First-principles data

Formula; Symmetry; Case; Theory; Remark; Result
B2 ScCu; Pm-3m; -; r²SCAN; -; "plasma frequency 5.60 eV; rms Fermi velocity 5.73 ×10⁵ m/s; resistivity times mean free path 9.27 ×10⁻¹⁶ Ω m²"
tetragonal Ag1 Au3 Sr2 Zn4; P-4m2, No. 115; -; r²SCAN; -; "width of hyperbolic range 0.00 eV; mean interband ε2 from 800 to 2500 nm 42"
monoclinic Ge1 Sc2 Y1; P2_1/m, No. 11; -; r²SCAN; -; energy of formation -0.53 eV per atom
rhombohedral Au1 Ba1 C6; R-3m, No. 166; -; r2SCAN+rVV10; -; volume 14.5 Å³ per atom
HI3; P21/m; at 1.5 GPa; HSE06+D3; -; calculated smallest direct gap 1.404 eV
tetragonal Ca1 Cu2 O2; I4_1/amd, No. 141; light: 405, lifetime: 1, gap: HSE06, bands: semilocal; a photovoltaic cell's simulation (drift-diffusion, with HSE06's gap and AMSET on r2SCAN's bands); -; "cell efficiency under the laser at 405 nm 62.5 %; open-circuit voltage under the laser at 405 nm 2.26 V; short-circuit current per watt under the laser at 405 nm 322 mA/W; fill factor under the laser at 405 nm 86 %"
monoclinic Cd2 Cl1 I5 Mn1; Cm, No. 8; -3% strain applied along the [100] axis; r2SCAN+rVV10; -; net moment 0.56 μB per atom
hexagonal Al3 Fe1 Ti2; P6_3/mmc, No. 194; -; r²SCAN; -; "nearest neighbours (Fe–Al) 2.50 Å; nearest neighbours (Ti–Al) 2.89 Å"
Rb3KBa2Cu2; P-3m1; -; r²SCAN; -; net moment 0.00 μB per atom
AgCu2F8; P21/c; -; r²SCAN; -; bulk modulus 32 GPa
Sb3O4F; P21/c; at 300 K; r²SCAN; -; "lattice thermal conductivity (a) 1.5 W/(m K); lattice thermal conductivity (b) 1.2 W/(m K); lattice thermal conductivity (c) 1.3 W/(m K)"
HoPt; Pnma; -; r²SCAN; -; nearest neighbours (Ho–Pt) 2.84 Å
cubic Ag3 Ge5 P6; I-43m, No. 217; temperature: 900, bands: hse06, carriers: electrons, doping: 19; AMSET without the carriers' screening of phonons (r2SCAN's bands fitted to HSE06's, with spin-orbit coupling); -; "Seebeck coefficient with 10¹⁹ electrons per cm³ at 900 K by AMSET -384 μV/K; peak power factor with electrons at 900 K by AMSET 81.6 μW/(cm K²); peak power factor with electrons at 900 K by AMSET along the best axis 81.6 μW/(cm K²); ratio of the best axis's peak power factor with electrons at 900 K by AMSET to the worst axis's at that doping 1.0; peak figure of merit with electrons at 900 K for an assumed lattice 2.89"
orthorhombic C1 Ge5 Si2; Cmm2, No. 35; 16 GPa; GFN1-xTB (tight binding); without LO-TO splitting; top optical phonon 634 cm⁻¹
tetragonal Cr1 Mo1 O6 Ti1; P4_2nm, No. 102; -; r2SCAN+U; -; "Curie temperature 117 K; mean field temperature 180 K; Curie Weiss temperature 110 K; magnon bandwidth 131 meV; spin wave stiffness 79 meV Å²; exchange stiffness 1.3 pJ/m"
tetragonal Au2 Cd1 Ge1 S4; I-42m, No. 121; cell parameters taken from Ag2CdGeS4; HSE; -; calculated smallest direct gap 0.598 eV
orthorhombic Al1 Ga1 S1 Se2; Imm2, No. 44; -; HSE; -; volume 27.6 Å³ per atom
CaWO4; I41/a; -; GW (G0W0 from r2SCAN); -; calculated band gap 6.57 eV
orthorhombic Pt1 Se2 Y3; Fddd, No. 70; -; r²SCAN; -; energy of formation -1.80 eV per atom
beta-CdC2O4; -; n-type carriers; r2SCAN + spin-orbit coupling; -; "Seebeck coefficient at 600 K (doping 1e+18 per cm³) -821 μV/K; Seebeck coefficient at 600 K (doping 1e+19 per cm³) -622 μV/K; Seebeck coefficient at 600 K (doping 1e+20 per cm³) -424 μV/K; Seebeck coefficient at 600 K (doping 1e+21 per cm³) -229 μV/K"
tetragonal Bi1 O1 Se1; I4/mmm, No. 139; +1% strain applied along the [001] axis; PBEsol+D3; -; "energy relative to the unstrained cell 0.653 meV/atom; uniaxial stress, positive in tension 1.026 GPa"
monoclinic Fe1 S4 V2; C2/m, No. 12; -; r²SCAN; -; net moment 0.00 μB per atom
monoclinic K1 N1 O5 Zr1; C2/c, No. 15; -; DD-RSH-CAM; -; calculated smallest direct gap 6.373 eV
orthorhombic SrSnO3; Pnma; Sr vacancy; r2SCAN with HSE06 band edges; -; emission width at 300 K (electron capture at charge -1) 0.61 eV